Simulation summary

HgZn3S3Te in R3m, -1.6% uniaxial strain along [1-100] | DFT-PBEsol (remark: doubtful: the cells may differ in a second way, such as a distortion that only some of them made, so their differences needn't come from the stated change; without LO-TO splitting) | highest Γ-point phonon frequency: 323 cm⁻¹